First-principles data

compound	symmetry	case	functional	remark	result
PdPt8Al2	C2/m, No. 12	-	DFT-r2SCAN	-	4d-projected electron count per Pd site in the occupied bands 9.3; centroid of the occupied Pd 4d PDOS (E_F = 0) -2.70 eV; 5d-projected electron count per Pt site in the occupied bands 9.0; centroid of the occupied Pt 5d PDOS (E_F = 0) -3.45 eV; 3p-projected electron count per Al site in the occupied bands 2.2; centroid of the occupied Al 3p PDOS (E_F = 0) -5.07 eV
TeSeBr	Cmcm, No. 63	-	r2SCAN+rVV10	-	N(E_F) 0.25 per eV per atom
Sc4RuAg3	P4/mmm, No. 123	-	MS0	-	formation energy -0.48 eV/atom
P63/mmc AuSn(0001) on P63/mmc MoSe2(0001)	-	-	r2SCAN+rVV10	-	shortest interatomic distance across the interface 3.09 angstrom
Ti4Ni4In2BiSb	I-4, No. 82	-1.5% biaxial strain in (001), no Poisson relaxation	HSEsol	-	wavenumber of the lowest-lying optical phonon at the Brillouin zone centre (negative if imaginary) 98.16 cm⁻¹
A15 Ti3Ir	Pm-3n, No. 223	-	PBEsol+DMFT at 600 K with a fixed double counting	-	spectral weight on magnetic ions normalised to the total at the poorer edge of the DMFT energy gap, assigned 0 if there is no gap or a broad band sets it 0.00 %
WTe3Se8	R-3m, No. 166	-	rVV10	doubtful: the cell and its end members may not have kept one structure	enthalpy of mixing ΔH_mix from the R-3m end members TeSe2 and WSe2 34.42 meV atom⁻¹
InGeSbO6	P4_2nm, No. 102	evaluated at temperature T = 300 K	DFT-r2SCAN	-	single-grain lattice thermal conductivity κ_l (a axis, 100 nm grain) 11 W/m·K; lattice thermal conductivity along the b axis within a single 100 nm grain 11 W/m·K; lattice thermal conductivity along the c axis within a single 100 nm grain 10 W/m·K